First-principles data

Q: What does r²SCAN give for monoclinic RuCuKF7 in C2/c?
A: The D_calc is 3.76 g/cm³, the decomposition energy ΔE_d (compound minus competing phases) is 21 meV atom⁻¹ and the E_coh per atom is 3.92 eV per atom.